Simulation summary

DFT-r2SCAN gives YSbF6 [Pm] a clamped-ion dielectric permittivity ε(∞) of 2.91, a min ω_opt(Γ) of 71 1/cm, a highest optical phonon frequency for q → 0 including the nonanalytic term of 531 1/cm and an average frequency ω_avg of the polar lattice vibrations of 83 1/cm.
DFT-r2SCAN predicts that Rb2LiGaF6 [R-3m] has a clamped-ion dielectric permittivity ε(∞) of 2.14, a min ω_opt(Γ) of 59 1/cm and a highest optical phonon frequency for q → 0 including the nonanalytic term of 554 1/cm.
DFT-r2SCAN predicts that rhombohedral NaScTi2N4 [#166] has a clamped-ion dielectric permittivity ε(∞) of 9.32, a min ω_opt(Γ) of 99 1/cm, a highest optical phonon frequency for q → 0 including the nonanalytic term of 704 1/cm, a frequency of the softest polar mode of 139 1/cm and a birefringence in the static limit of 5.15.
DFT-r2SCAN predicts that ZnAl2SiP4 [P-42m] has a clamped-ion dielectric permittivity ε(∞) of 8.26.
DFT-r2SCAN predicts that post-aragonite SrCO3 [#59] has a clamped-ion dielectric permittivity ε(∞) of 2.94, a min ω_opt(Γ) of 19 1/cm, a highest optical phonon frequency for q → 0 including the nonanalytic term of 1557 1/cm, a frequency of the softest polar mode of 63 1/cm and a birefringence in the static limit of 3.05.
DFT-r2SCAN predicts that tetragonal ThOS [#129] has a clamped-ion dielectric permittivity ε(∞) of 6.71.
DFT-PBEsol predicts that tetragonal LaOBr [#129] has a clamped-ion dielectric permittivity ε(∞) of 4.91, a min ω_opt(Γ) of 92 1/cm, a highest optical phonon frequency for q → 0 including the nonanalytic term of 520 1/cm and an average frequency ω_avg of the polar lattice vibrations of 124 1/cm.
DFT-r2SCAN gives rhombohedral Na3(SeO3)F [#160] a clamped-ion dielectric permittivity ε(∞) of 2.56, a min ω_opt(Γ) of 125 1/cm, a highest optical phonon frequency for q → 0 including the nonanalytic term of 791 1/cm and an average frequency ω_avg of the polar lattice vibrations of 226 1/cm.